DFT results

compound	space group	theory	result
RaNa2As4	C2/c, monoclinic	r2SCAN+rVV10	volume of the conventional unit cell (Z = 4) 755.4 Å³
Cu5Mg	P6/mmm, hexagonal	r2SCAN meta-GGA	cell volume V (6 atoms) 81.40 Å³; volume per atom 13.57 Å³
Cu3AgCl4	I-42m, tetragonal	r2SCAN meta-GGA	unit cell volume (Z = 2) 333.8 Å³
PtZn2In	I-4m2	SevenNet-0 (machine-learned potential)	unit cell volume (8 atoms) 132.4 Å³; volume per atom 16.55 Å³